First-principles data

We ran r²SCAN on tetragonal LaYNi₄As₄ (lanthanum yttrium nickel arsenide) [No. 123] and found that its net magnetic moment is 0.00 μB/atom.
We ran DFT-LDA on tetragonal intermetallic AlNi₃Pt₄ [No. 139] and found that its net magnetic moment is 0.00 μB/atom.
We ran r2SCANh on orthorhombic KMo₂O₅ (potassium molybdenum oxide) [No. 71] (remark: the magnetic order is undecided) and found that its net magnetic moment is 0.10 μB/atom.
When Ba3Mn2O8 [R-3m] is calculated with GGA-PBEsol, the net magnetic moment is 0.31 μB/atom.
When La2RuGe2 [C2/m] is calculated with r²SCAN, the net magnetic moment is 0.09 μB/atom.
We ran HSE on orthorhombic Cs₂Cu₂SnSe₄ (cesium copper tin selenide) [No. 72] and found that its net magnetic moment is 0.00 μB/atom.
When orthorhombic intermetallic Ti₂Ag₃ [No. 63] is calculated with GGA-PBEsol, the net magnetic moment is 0.38 μB/atom.
When SrEuPd2As2 [Imm2] is calculated with r²SCAN, the net magnetic moment is 1.11 μB/atom.
We ran r2SCAN+rVV10 on tetragonal intermetallic Ti₈Nb [No. 139] and found that its net magnetic moment is 0.00 μB/atom.
When tetragonal intermetallic HfMnPd₆ [No. 123] is calculated with HSE12s, the net magnetic moment is 0.60 μB/atom.
We ran r2SCAN+rVV10 on tetragonal In₈SSe₁₆Te₃ [No. 87] and found that its net magnetic moment is 0.00 μB/atom.
When InGa3Se4 [P63mc] is calculated with r²SCAN, the net magnetic moment is 0.00 μB/atom.
We ran r²SCAN on Ba2CrNpS6 [C2/m] and found that its net magnetic moment is 0.00 μB/atom.
When rhombohedral Li₃Sc₅Se₈ (lithium scandium selenide) [No. 166] is calculated with r2SCAN+rVV10, the net magnetic moment is 0.00 μB/atom.
When rhombohedral N₇Si₂Ti₄ [No. 166] is calculated with r²SCAN, the net magnetic moment is 0.00 μB/atom.
When tetragonal CeRu₂Si₂ (cerium ruthenium silicide) [No. 139] is calculated with r2SCANh (remark: in its own antiferromagnetic order), the net magnetic moment is 0.00 μB/atom.
When tetragonal V₅Ge₃ (vanadium germanide) [No. 123] is calculated with r²SCAN (remark: the magnetic order is undecided), the net magnetic moment is 0.09 μB/atom.
When triclinic CoMnO₁₀Si₂Sr₂ [No. 2] is calculated with r²SCAN, the net magnetic moment is 0.00 μB/atom.
We ran r²SCAN on Gd3BiO3 [C2/m] and found that its net magnetic moment is 0.00 μB/atom.
We ran r2SCAN+rVV10 on witherite (barium carbonate) and found that its net magnetic moment is 0.00 μB/atom.
When monoclinic INi₂Te₄ [No. 12] is calculated with r2SCAN+rVV10 (remark: the magnetic order is undecided), the net magnetic moment is 0.11 μB/atom.
We ran r2SCAN+rVV10 on monoclinic AsMnSe₄ [No. 12] and found that its net magnetic moment is 0.40 μB/atom.
We ran r²SCAN on rhombohedral intermetallic ZrV₂Pd₉ [No. 166] and found that its net magnetic moment is 0.00 μB/atom.
When monoclinic Ag₂VF₆ (silver vanadium fluoride) [No. 14] is calculated with r2SCAN+U, the net magnetic moment is 0.11 μB/atom.